{"formula": "Gd3WO6Cl3", "sg": "P63/m", "xc": "r²SCAN", "average QTAIM atomic volume of Gd [Å³]": 14.3, "average QTAIM atomic volume of W [Å³]": 8.8, "average QTAIM atomic volume of O [Å³]": 11.5, "average QTAIM atomic volume of Cl [Å³]": 23.4}
{"formula": "NaMn2Mo2O10H3", "sg": "C2/m, No. 12", "xc": "r2SCAN+U", "average QTAIM atomic volume of Na [Å³]": 9.1, "average QTAIM atomic volume of Mn [Å³]": 9.9, "average QTAIM atomic volume of Mo [Å³]": 10.8, "average QTAIM atomic volume of O [Å³]": 15.9, "average QTAIM atomic volume of H [Å³]": 1.5}
{"formula": "LaYBiO2", "sg": "I4mm, No. 107", "xc": "r²SCAN", "average QTAIM atomic volume of La [Å³]": 20.7, "average QTAIM atomic volume of Y [Å³]": 14.8, "average QTAIM atomic volume of Bi [Å³]": 46.6, "average QTAIM atomic volume of O [Å³]": 13.7}
{"formula": "SrLaIn6", "sg": "Pmm2, No. 25", "xc": "r²SCAN", "average QTAIM atomic volume of Sr [Å³]": 20.8, "average QTAIM atomic volume of La [Å³]": 26.1, "average QTAIM atomic volume of In [Å³]": 29.7}
{"formula": "ε-VO(PO4)", "sg": "Cc, No. 9", "xc": "r²SCAN", "average QTAIM atomic volume of V [Å³]": 6.5, "average QTAIM atomic volume of P [Å³]": 2.7, "average QTAIM atomic volume of O [Å³]": 14.5}
{"formula": "SrNiCuIn", "sg": "R3m", "xc": "r²SCAN", "average QTAIM atomic volume of Sr [Å³]": 21.7, "average QTAIM atomic volume of Ni [Å³]": 20.7, "average QTAIM atomic volume of Cu [Å³]": 20.4, "average QTAIM atomic volume of In [Å³]": 26.9}
{"formula": "NaCd(BF4)F2", "sg": "C2, No. 5", "xc": "r²SCAN", "average QTAIM atomic volume of Na [Å³]": 8.7, "average QTAIM atomic volume of Cd [Å³]": 15.3, "average QTAIM atomic volume of B [Å³]": 1.0, "average QTAIM atomic volume of F [Å³]": 15.2}
{"formula": "Cs2AgAuH6", "sg": "I4/mmm", "xc": "r²SCAN", "average QTAIM atomic volume of Cs [Å³]": 37.3, "average QTAIM atomic volume of Ag [Å³]": 28.7, "average QTAIM atomic volume of Au [Å³]": 26.8, "average QTAIM atomic volume of H [Å³]": 9.7}
{"formula": "K3Sc3ZrS8", "sg": "R-3m, No. 166", "xc": "r²SCAN", "average QTAIM atomic volume of K [Å³]": 21.1, "average QTAIM atomic volume of Sc [Å³]": 10.2, "average QTAIM atomic volume of Zr [Å³]": 12.4, "average QTAIM atomic volume of S [Å³]": 31.4}
{"formula": "VNi12Sb3", "sg": "P4/mmm, No. 123", "xc": "r²SCAN", "average QTAIM atomic volume of V [Å³]": 9.2, "average QTAIM atomic volume of Ni [Å³]": 11.4, "average QTAIM atomic volume of Sb [Å³]": 16.3}
{"formula": "Fr2TlCrF6", "sg": "Fm-3m, No. 225", "xc": "r2SCAN+U", "average QTAIM atomic volume of Fr [Å³]": 37.5, "average QTAIM atomic volume of Tl [Å³]": 26.6, "average QTAIM atomic volume of Cr [Å³]": 7.5, "average QTAIM atomic volume of F [Å³]": 14.8}
{"formula": "V6WFe5", "sg": "Immm, No. 71", "xc": "r²SCAN", "average QTAIM atomic volume of V [Å³]": 10.7, "average QTAIM atomic volume of W [Å³]": 19.4, "average QTAIM atomic volume of Fe [Å³]": 14.6}
{"formula": "RaPd(SeO3)2", "sg": "C2/c", "xc": "r²SCAN", "average QTAIM atomic volume of Ra [Å³]": 29.5, "average QTAIM atomic volume of Pd [Å³]": 18.5, "average QTAIM atomic volume of Se [Å³]": 16.0, "average QTAIM atomic volume of O [Å³]": 16.2}
{"formula": "CaEuPd4Tl2", "sg": "P-6m2, No. 187", "xc": "r²SCAN", "average QTAIM atomic volume of Ca [Å³]": 13.5, "average QTAIM atomic volume of Eu [Å³]": 19.4, "average QTAIM atomic volume of Pd [Å³]": 22.3, "average QTAIM atomic volume of Tl [Å³]": 24.6}
{"formula": "SrYAgS3", "sg": "Pnma", "xc": "r²SCAN", "average QTAIM atomic volume of Ag [Å³]": 18.4, "average QTAIM atomic volume of Sr [Å³]": 19.2, "average QTAIM atomic volume of Y [Å³]": 14.3, "average QTAIM atomic volume of S [Å³]": 29.7}
{"formula": "AcPtBr", "sg": "P-3m1, No. 164", "xc": "r2SCAN+rVV10", "average QTAIM atomic volume of Pt [Å³]": 26.7, "average QTAIM atomic volume of Ac [Å³]": 25.3, "average QTAIM atomic volume of Br [Å³]": 41.9}
{"formula": "Ti3WMo2B4", "sg": "Amm2", "xc": "r²SCAN", "average QTAIM atomic volume of Ti [Å³]": 9.3, "average QTAIM atomic volume of W [Å³]": 15.0, "average QTAIM atomic volume of Mo [Å³]": 14.7, "average QTAIM atomic volume of B [Å³]": 10.2}
{"formula": "V6Ga2N", "sg": "I4/mmm, No. 139", "xc": "r²SCAN", "average QTAIM atomic volume of V [Å³]": 11.6, "average QTAIM atomic volume of Ga [Å³]": 17.5, "average QTAIM atomic volume of N [Å³]": 9.9}
{"formula": "Ba2AgRuO6", "sg": "Pmmn, No. 59", "xc": "r²SCAN", "average QTAIM atomic volume of Ag [Å³]": 14.1, "average QTAIM atomic volume of Ba [Å³]": 22.4, "average QTAIM atomic volume of Ru [Å³]": 9.1, "average QTAIM atomic volume of O [Å³]": 12.5}
{"formula": "Cs2UI2Cl4", "sg": "I4/mmm, No. 139", "xc": "r2SCAN+U", "average QTAIM atomic volume of Cs [Å³]": 42.0, "average QTAIM atomic volume of U [Å³]": 19.6, "average QTAIM atomic volume of I [Å³]": 53.1, "average QTAIM atomic volume of Cl [Å³]": 36.9}
{"formula": "Sn5SbSe4", "sg": "I4/m, No. 87", "xc": "r2SCAN+rVV10", "average QTAIM atomic volume of Sn [Å³]": 24.0, "average QTAIM atomic volume of Sb [Å³]": 32.2, "average QTAIM atomic volume of Se [Å³]": 29.8}
{"formula": "Sr3InN", "sg": "Pm-3m, No. 221", "xc": "r2SCAN+rVV10", "average QTAIM atomic volume of Sr [Å³]": 21.6, "average QTAIM atomic volume of In [Å³]": 58.4, "average QTAIM atomic volume of N [Å³]": 22.1}
{"formula": "KNaY2Cl8", "sg": "P2/m, No. 10", "xc": "r2SCAN+rVV10", "average QTAIM atomic volume of K [Å³]": 20.0, "average QTAIM atomic volume of Na [Å³]": 9.5, "average QTAIM atomic volume of Y [Å³]": 14.2, "average QTAIM atomic volume of Cl [Å³]": 35.2}
{"formula": "Ti6NbCo5", "sg": "Immm", "xc": "r²SCAN", "average QTAIM atomic volume of Ti [Å³]": 10.3, "average QTAIM atomic volume of Nb [Å³]": 18.9, "average QTAIM atomic volume of Co [Å³]": 17.2}
{"formula": "LaPtGa", "sg": "P-6m2, No. 187", "xc": "r²SCAN", "average QTAIM atomic volume of La [Å³]": 21.7, "average QTAIM atomic volume of Pt [Å³]": 27.7, "average QTAIM atomic volume of Ga [Å³]": 19.2}
{"formula": "La5Rh2Ga5", "sg": "C2/m, No. 12", "xc": "r²SCAN", "average QTAIM atomic volume of La [Å³]": 24.2, "average QTAIM atomic volume of Rh [Å³]": 24.5, "average QTAIM atomic volume of Ga [Å³]": 25.5}
{"formula": "MoPdAu", "sg": "I4mm", "xc": "r²SCAN", "average QTAIM atomic volume of Mo [Å³]": 13.9, "average QTAIM atomic volume of Pd [Å³]": 15.6, "average QTAIM atomic volume of Au [Å³]": 17.8}
{"formula": "CrVO4-type TiPO4", "xc": "r2SCAN+U", "average QTAIM atomic volume of Ti [Å³]": 8.4, "average QTAIM atomic volume of P [Å³]": 2.8, "average QTAIM atomic volume of O [Å³]": 14.1}
{"formula": "ScW5Mo6", "sg": "Immm, No. 71", "xc": "r²SCAN", "average QTAIM atomic volume of Sc [Å³]": 9.6, "average QTAIM atomic volume of W [Å³]": 17.2, "average QTAIM atomic volume of Mo [Å³]": 16.0}
{"formula": "KCaInTe3", "sg": "Cmcm, No. 63", "xc": "r2SCAN+rVV10", "average QTAIM atomic volume of K [Å³]": 23.2, "average QTAIM atomic volume of Ca [Å³]": 14.8, "average QTAIM atomic volume of In [Å³]": 23.0, "average QTAIM atomic volume of Te [Å³]": 50.6}
{"formula": "YNiB4", "sg": "I4/mmm, No. 139", "xc": "r²SCAN", "average QTAIM atomic volume of Y [Å³]": 13.2, "average QTAIM atomic volume of Ni [Å³]": 11.4, "average QTAIM atomic volume of B [Å³]": 8.8}
{"formula": "Ti5TaZn4", "sg": "P4/mmm, No. 123", "xc": "r²SCAN", "average QTAIM atomic volume of Ti [Å³]": 12.1, "average QTAIM atomic volume of Ta [Å³]": 22.8, "average QTAIM atomic volume of Zn [Å³]": 18.9}